First-principles data

According to MACE-MPA-0 (machine-learned potential), Ni6SiS2 (space group I4mm, No. 107) has a unit cell volume of 222.2 Å³, a number of formula units Z of 2 and a volume per atom of 12.34 Å³. According to PET-OMat-S (machine-learned potential), AgAlTe2 (space group P-3m1, No. 164) has a volume of the conventional unit cell (Z = 1) of 101.8 Å³. According to r²SCAN, Na2MgPuS4 (space group P2/m) has a volume of the conventional unit cell of 172.2 Å³, a number of formula units Z of 1 and a volume per atom of 21.52 Å³. At the PBE+D3(BJ) level, ZrPtS4 (space group P2/m) shows a cell volume of 118.1 Å³, a number of atoms in the cell of 6 and a volume per atom of 19.68 Å³. According to r²SCAN, VAu5 (space group P4/mmm, No. 123) (remark: not the ground state; doubtful) has a volume of the conventional unit cell of 100.8 Å³ and a number of atoms in the cell of 6. At the r²SCAN level, Ni2SnO4 (space group Fd-3m, No. 227) shows a volume of the conventional unit cell of 621.5 Å³, a number of atoms in the cell of 56 and a volume per atom of 11.10 Å³. At the GGA-PBE level, Na2GeO3 (space group Cmc2_1, No. 36) shows a cell volume of 346.5 Å³, a number of formula units Z of 4 and a volume per atom of 14.44 Å³. At the GGA-PBEsol level, RbCaSbCl6 (space group P312, No. 149) shows a unit cell volume (9 atoms) of 300.9 Å³. At the r²SCAN+rVV10 level, K3SnTe3 (space group P2_1/c, No. 14) shows a unit-cell volume (28 atoms) of 1107 Å³. According to r²SCAN, Ir2BeAl (space group P4/mmm) has a unit cell volume of 48.48 Å³ and a number of atoms in the cell of 4. At the PET-OMat-S+D3(BJ) (machine-learned potential) level, AgGaP2Se6 (space group C2, No. 5) shows a volume of the conventional unit cell of 467.1 Å³, a number of atoms in the cell of 20 and a volume per atom of 23.35 Å³. At the r²SCAN level, Fe5Ni6Ga (space group Immm, No. 71) shows a unit cell volume of 271.9 Å³ and a number of formula units Z of 2. At the r²SCAN+rVV10 level, HfZr3O8 (space group P-4m2) shows a volume of the unit cell of 133.4 Å³, a number of formula units Z of 1 and a volume per atom of 11.12 Å³. According to MACE-MPA-0 (machine-learned potential), Nb4Au3 (space group P6/mmm) has a unit cell volume (7 atoms) of 126.8 Å³. According to GGA-PBEsol, CuZnH3 (space group Pm-3m) has a cell volume V of 41.38 Å³, a number of atoms in the cell of 5 and a volume per atom of 8.275 Å³. According to DFT-LDA, CdS (space group P-6m2, No. 187) has a unit-cell volume (Z = 1) of 39.64 Å³ and a volume per atom of 19.82 Å³. At the MS2 level, B3 BeSe shows a unit cell volume of 135.8 Å³, a number of formula units Z of 4 and a volume per atom of 16.98 Å³. At the PET-OMAD-S (machine-learned potential) level, AgBiSnS4 (space group Imma, No. 74) shows a unit cell volume of 667.6 Å³ and a number of atoms in the cell of 28. According to r²SCAN, PrIr2Si2 (space group I4/mmm, No. 139) has a unit cell volume (Z = 2) of 172.6 Å³. According to r²SCAN, CaRu2SiAs (space group I4mm, No. 107) has a cell volume V (Z = 2) of 173.2 Å³. At the r²SCAN+rVV10 level, Sr2CuAuIn4 (space group Amm2, No. 38) shows a cell volume V (Z = 2) of 394.0 Å³. At the r²SCAN+U level, CsYFe2O8 (space group P-3m1, No. 164) shows a volume of the unit cell of 233.0 Å³ and a number of atoms in the cell of 12. At the HSE06+D3 level, OCl2 (space group I4_1/amd, No. 141) shows a volume of the unit cell of 610.2 Å³ and a number of atoms in the cell of 24. At the GGA-PBEsol level, Y3ScAu4 (space group P4/mmm, No. 123) shows a cell volume (8 atoms) of 171.7 Å³.